Calculated properties

| Compound | Symmetry | Method | Result |
|---|---|---|---|
| Ga<sub>3</sub>PNSb | Imm2, orthorhombic | PBE | volume of the unit cell 240.3 Å³; number of atoms in the cell 12 |
| W<sub>2</sub>NbC<sub>3</sub> | Cm, monoclinic | SevenNet-l3i5 (machine-learned potential) | volume of the unit cell (Z = 4) 259.4 Å³ |
| half-Heusler ZrIrAs | F-43m, cubic | r2SCAN0 | volume of the unit cell (Z = 4) 225.1 Å³; volume per atom 18.76 Å³ |
| intermetallic NiRhIn2 | #225 | r2SCAN | cell volume V 254.6 Å³; number of atoms in the cell 16 |
| Li5Fe3Si2O10 | P-1 | r2SCAN+U | unit cell volume 172.6 Å³; number of formula units Z 1 |
| Al<sub>2</sub>Ru | Fm-3m, cubic | PBE | unit cell volume (Z = 4) 202.6 Å³; volume per atom 16.88 Å³ |
| FePtNi<sub>6</sub> | P4/mmm, tetragonal | PBEsol | unit-cell volume (Z = 1) 89.10 Å³ |
| V<sub>3</sub>Rh<sub>2</sub>Pt | P4/mmm, tetragonal | MACE-MPA-0 (machine-learned potential) | unit cell volume (6 atoms) 83.42 Å³ |